First-principles data

Rb2AgTaO4 (No. 123)
functional: r²SCAN
crystallographic density Dx: 6.58 g/cm3
energy relative to competing phases: 29 meV per atom
E_coh per atom: 5.04 eV/atom